Computed values

LiTlMoF₆ (space group No. 149) by r²SCAN+rVV10 → unit cell volume (9 atoms) 144.4 Å³
NpH₂Br₈ (space group No. 12) by r²SCAN+rVV10 → volume of the conventional unit cell 658.5 Å³, number of atoms in the cell 22
WMoB₂ (space group No. 109) by DFT (r2SCAN) → unit cell volume 165.0 Å³, number of atoms in the cell 16
antimony sulfobromide (space group No. 62) by optB86b-vdW → unit cell volume 319.6 Å³, number of atoms in the cell 12
thallium indium diselenide (space group No. 160) by PET-MAD-S 1.6 (machine-learned potential) → unit cell volume (hexagonal axes) 326.7 Å³, number of formula units Z 3
Ga₂SbAs (space group No. 31) by PET-OMat-S (machine-learned potential) → unit cell volume 214.6 Å³, number of formula units Z 2, volume per atom 26.83 Å³
Sc₂SnS (space group No. 166) by DFT (PBE) → unit cell volume (hexagonal axes, Z = 3) 251.0 Å³
Zn₂SeTe (space group No. 156) by PET-OMat-S (machine-learned potential) → volume of the unit cell (4 atoms) 106.4 Å³